BaTiP$_{2}$O$_{8}$ (P-3m1)
functional: r²SCAN
electron mass (in the ab plane): 1.1 m_e
electron mass (along c): 20 m_e

BaGe$_{7}$N$_{10}$ (Pc)
functional: r²SCAN
electron mass (at 2° from [101]): 0.27 m_e
electron mass (at 22° from a): 0.28 m_e
electron mass (along b): 0.34 m_e

C$_{18}$H$_{14}$N$_{4}$O$_{2}$ (P-1)
functional: r2SCAN+rVV10
electron mass (at 5° from [01−1]): 0.62 m_e
electron mass (at 2° from the normal to the bc plane): 2.3 m_e
electron mass (at 21° from [011]): 5.1 m_e

CsAgInF6 (Imma)
functional: r²SCAN
electron mass (along a): 0.91 m_e
electron mass (along b): 34 m_e

calcium lanthanum uranium oxide Ca$_{2}$LaUO$_{6}$ (Pc)
functional: r2SCAN+U
electron mass (at 4° from the normal to the ab plane): 2.6 m_e
electron mass (along b): 4.0 m_e
electron mass (at 4° from a): 5.3 m_e

ordered Rb$_{0.5}$Li$_{0.5}$LaSe$_{2}$ (Cmcm)
functional: r2SCAN+rVV10
electron mass (along a): 0.39 m_e
electron mass (along b): 0.85 m_e
electron mass (along c): 2.3 m_e

rubidium thallium protactinium fluoride RbTl$_{2}$PaF$_{8}$ (I-4m2)
functional: r²SCAN
electron mass (in the ab plane): 42 m_e

C9H16DyNaO9 (P-1)
functional: r2SCAN+rVV10
electron mass (at 17° from [110]): 2.5 m_e
electron mass (at 16° from [1−10]): 4.3 m_e
electron mass (at 2° from the normal to the ab plane): 49 m_e

KBaYBr6 (P-31c)
functional: r2SCAN+rVV10
electron mass (in the ab plane): 2.5 m_e
electron mass (along c): 13 m_e

Pb$_{2}$Fe(CN)$_{6}$ (lead ferrocyanide) (P-3)
functional: r2SCAN+rVV10
electron mass (in the ab plane): 2.0 m_e
electron mass (along c): 3.1 m_e

C9H10Cl2CuN2 (P-1)
functional: r2SCAN+rVV10
electron mass (at 19° from [01−1]): 41 m_e

manganese tin oxide Mn$_{4}$SnO$_{8}$ (C2/m)
functional: r2SCAN+U
electron mass (along b): 1.0 m_e
electron mass (at 18° from [101]): 3.3 m_e
electron mass (at 14° from [10−1]): 24 m_e

hafnium titanium palladium antimonide Hf$_{2}$TiPd$_{4}$Sb$_{4}$ (I-42m)
functional: r²SCAN
electron mass (in the ab plane): 0.82 m_e
electron mass (along c): 1.9 m_e

NpK$_{2}$Br$_{4}$Cl$_{2}$ (C2/m)
functional: r2SCAN+rVV10
electron mass (at 22° from the normal to the ab plane): 23 m_e
electron mass (along b): 44 m_e

CaMnB$_{2}$O$_{6}$ (R-3)
functional: r2SCAN+U
electron mass (in the ab plane): 6.4 m_e

C$_{16}$H$_{8}$N$_{6}$ (P2$_{1}$/c)
functional: r2SCAN+rVV10
electron mass (normal to the bc plane): 2.0 m_e
electron mass (along b): 37 m_e
electron mass (along c): 49 m_e

GaHgSCl (P3m1)
functional: r2SCAN+rVV10
electron mass (in the ab plane): 0.23 m_e
electron mass (along c): 0.35 m_e

lorenzenite (Ti$_{2}$Na$_{2}$Si$_{2}$O$_{9}$)
functional: r²SCAN
electron mass (along a): 9.2 m_e
electron mass (along b): 12 m_e

cesium thallium bromide CsTlBr$_{2}$ (R-3m)
functional: r2SCAN+rVV10
electron mass (in the ab plane): 0.41 m_e
electron mass (along c): 0.71 m_e

potassium iron rhodium chloride KFeRhCl$_{6}$ (P312)
functional: r2SCAN+U+rVV10
electron mass (in the ab plane): 8.6 m_e
electron mass (along c): 4.9 m_e

CrLi$_{2}$P$_{2}$O$_{7}$ (P2$_{1}$)
functional: r2SCAN+U
electron mass (along b): 4.0 m_e
electron mass (along c): 5.3 m_e

yttrium ruthenium oxide Y$_{3}$RuO$_{6}$ (R-3)
functional: r²SCAN
electron mass (in the ab plane): 7.5 m_e
electron mass (along c): 8.7 m_e

C$_{2}$H$_{6}$N$_{4}$S$_{2}$ (2,5-dithiobiurea) (C2/c)
functional: r2SCAN+rVV10
electron mass (at 18° from the normal to the bc plane): 2.0 m_e
electron mass (along b): 6.8 m_e
electron mass (at 18° from c): 7.5 m_e

CrBaP$_{2}$O$_{7}$ (P-1)
functional: r2SCAN+U
electron mass (at 3° from a): 15 m_e